r²SCAN+rVV10 gives In(IO3)3 (R-3) an isochoric specific heat at 298 K of 0.389 J/(g K).